Computed values

DFT-PBEsol predicts that alpha-quartz GeO$_{2}$ in P3$_{1}$21 has a cell volume (Z = 3) of 122.6 Å³.